Computed values

TlPd3O4 (Fm-3m) by r²SCAN -> net magnetic moment 0.00 μB per formula unit
CaPtSc6I12 (#148) by r2SCAN+rVV10 -> net moment 0.00 μB/formula unit
Ca2TiReO6 (P21/m) by r2SCAN+U -> total magnetic moment 0.00 μB/formula unit
Cd4MnSe4Te (I-4) by PBEsol+SOC -> net moment per formula unit 5.00 μB
Rb2NiPbO4 (#10) by BEEF-vdW (remark: another spin order may be lower) -> magnetic moment 2.0 μB per formula unit
RbB4N4 (#187) by r2SCAN+rVV10 -> total magnetic moment 0.00 μB/formula unit
ScVAs2 (#166) by r²SCAN (remark: another spin order may be lower) -> total magnetic moment per formula unit 1.91 μB
Tl2CdSnTe4 (#121) by r2SCAN+rVV10 -> total magnetic moment per formula unit 0.00 μB